First-principles data

According to r2SCAN, Mo2N3Y (P2/m, monoclinic) has a total magnetic moment per atom of 0.00 Bohr magnetons per atom.
According to r2SCAN, Cu2PdS4Si (I-42m, tetragonal) has a principal component of the electric field gradient at the copper site of -0.59 ×10²¹ V/m², a Cu quadrupolar asymmetry parameter ηQ of 0.00, a Cu quadrupolar coupling magnitude of 3.12 MHz, a highest Cu NQR frequency of 1.56 MHz, a principal component of the electric field gradient at the silicon site of -0.17 ×10²¹ V/m² and a Si quadrupolar asymmetry parameter ηQ of 0.00.
According to r²SCAN+rVV10, BaBi2Mn2 (I4/mmm, tetragonal) (at 300 K) has a lattice thermal conductivity κL of 1.7 W/(m·K), a lattice thermal conductivity without isotope scattering of 1.7 W/(m·K), a polycrystalline lattice thermal conductivity (100 nm grain size) of 1.2 W/(m·K), a thermal diffusivity α (lattice only) of 1.2 mm²/s, a CV per unit volume of 1.38 MJ/(m³ K) and a heat-capacity-weighted anharmonic phonon linewidth as a percentage of frequency of 1.7.
According to r²SCAN+U and HSE06, AgMnO2 (Cmcm) has a wavenumber of the highest-lying longitudinal polar phonon of 704 cm^-1.